Calculated properties

- Pa2SnO6 [P-31m]: r²SCAN+rVV10 theoretical band gap 2.04 eV
- Cs2TlCl5 [P4/mmm]: HSE06 theoretical band gap 2.81 eV
- Tl3O3F [Pm]: r²SCAN+rVV10 theoretical band gap 0.54 eV
- Ge2I4Te3 [P-3m1]: HSE06 theoretical band gap 1.11 eV
- BF4Rb [I41/amd]: HSE06 theoretical band gap 10.40 eV
- Pt2H [R3m]: r²SCAN+rVV10 theoretical band gap 0.00 eV
- RbYMgF6 [F-43m]: HSE06 theoretical band gap 9.35 eV
- SSeZn2 [Cmmm]: HSE06 theoretical band gap 2.89 eV
- Ge2Si7Cl [R-3m]: HSE06 theoretical band gap 1.08 eV
- AlNa3P2 [Ibam]: DD-RSH-CAM theoretical band gap 2.66 eV
- Ga2LuPt2 [I4/mmm]: r2SCAN theoretical band gap 0.00 eV
- LiGa [Fd-3m]: vdW-DF2 theoretical band gap 0.00 eV
- CoH6Ir [R-3], spin-unpolarized: r2SCAN theoretical band gap 0.70 eV
- Bi2BrO4Tl [P4/nbm]: HSE06 theoretical band gap 2.26 eV
- diamond (C), at 5 GPa: r2SCAN theoretical band gap 4.36 eV [expt.: C (diamond, Fd-3m) at ambient pressure: band gap 5.3 eV (300 K)]
- FeMgO6Y2 [P21/c]: r²SCAN+U theoretical band gap 0.95 eV
- CrLiMnSe2 [P-4m2]: r2SCAN theoretical band gap 0.81 eV
- Ag2O7W2 [P-1]: HSE06 theoretical band gap 3.70 eV
- Br5CdCs3 [I4/mcm]: HSE06 theoretical band gap 4.35 eV
- rutile SnO2 [P42/mnm], at 3 GPa: HSE06 theoretical band gap 2.81 eV [expt.: SnO2 (P42/mnm): band gap 3.5 eV (n-type electrode)]
- Au2La3O6Rb [R-3m]: HSE06 theoretical band gap 3.95 eV
- Y3TlZnP4 [P-43m], -1.6% biaxial strain in the (001) plane: PBEsol theoretical band gap 0.91 eV
- LaLu2NaO5 [Cm]: HSE06 theoretical band gap 5.45 eV
- Al2AsP [P-4m2], 1/1 SL: r²SCANh theoretical band gap 2.05 eV